Calculated properties

Compound; Symmetry; System; Method; Remark; Result
interface of In0.6875Al0.3125As0.875P0.125 with In0.875Ga0.125As0.125P0.875 (substrate: InP(001)); -; -; HSE06 with spin–orbit coupling; -; "conduction band step from In0.6875Al0.3125As0.875P0.125 to In0.875Ga0.125As0.125P0.875 -0.064 eV; valence band step from In0.875Ga0.125As0.125P0.875 to In0.6875Al0.3125As0.875P0.125 0.190 eV; calculated Eg(In0.6875Al0.3125As0.875P0.125) 1.113 eV; calculated Eg(In0.875Ga0.125As0.125P0.875) 1.239 eV"
PtAg; Pmmn, No. 59; (010)-oriented surface, d_slab = 11.8 Å; PBEsol; doubtful: the cells may differ in a second way, such as a distortion that only some of them made, so their differences needn't come from the stated change; work function 5.16 eV
Cs2RbVOF5; I4mm, No. 107; -; r2SCAN+U; -; "μ_V 0.75 μB; μ_O -0.11 μB"
Y6P3TeSe2; C2/m, No. 12; -; PET-MAD-S 1.6 (machine-learned potential); without LO-TO splitting; top zone-centre optical mode 314 cm^-1